Simulation summary

| Crystal | Symmetry | Case | Theory | Result |
|---|---|---|---|---|
| Ta5Mo | #65 | - | HISS | lowest optical phonon at the zone centre (negative if imaginary) 93.92 cm⁻¹ |
| ZrSSe | Pmn21 | on the lattice of TiSSe | r2SCAN+rVV10 | lowest optical phonon at the zone centre (negative if imaginary) 24.86 cm⁻¹ |
| Mg5Ni | P4/mmm | - | DFT-LDA | lowest optical phonon at the zone centre (negative if imaginary) 91.84 cm⁻¹ |
| Zr6WPt | #139 | -2.4% uniaxial deformation along [110] | PET-MAD-S 1.6 (machine-learned potential) | lowest optical phonon at the zone centre (negative if imaginary) 90.53 cm⁻¹ |
| silicon disulfide | #154 | at 3 gigapascals | DFT-LDA | lowest optical phonon at the zone centre (negative if imaginary) 74.02 cm⁻¹; mean electronic relative permittivity 7.123; long-wavelength refractive index (mean over directions) 2.669; birefringence (extraordinary less ordinary index) 0.192 |
| AgCuAl6 | #225 | - | PET-OMAD-S (machine-learned potential) | lowest optical phonon at the zone centre (negative if imaginary) 74.68 cm⁻¹ |
| Ti2Co3Al | #166 | - | DFT (PBEsol) | lowest optical phonon at the zone centre (negative if imaginary) 46.61 cm⁻¹ |
| Co2NbSi2 | #139 | under biaxial strain of +2.4% in the (100) plane, other dimensions fixed | SevenNet-l3i5 (machine-learned potential) | lowest optical phonon at the zone centre (negative if imaginary) 133.2 cm⁻¹ |